First-principles data

| Formula | Space group | Theory | Elongation of the crystal's equilibrium form | Wulff shape flatness | Relative area of the most exposed facet family in the Wulff construction [%] | Weighted surface energy of the Wulff shape [J/m^2] | 5 nm particle formation energy [eV per atom] | Equilibrium crystal shape (ECS) sphericity Ψ |
|---|---|---|---|---|---|---|---|---|
| Hf2N | P4_2/mnm | r²SCAN | 1.04 | 1 | 49 | 2.22 | -1.078 | 0.94 |
| PbGa2Te4 | Cccm | r2SCAN+rVV10 | 1.79 | 1.1 | 30 | 0.34 | -0.310 | 0.91 |
| SrTe2 | I4/mcm | r2SCAN+rVV10 | 1 | 1.13 | 44 | 0.56 | -1.195 | 0.94 |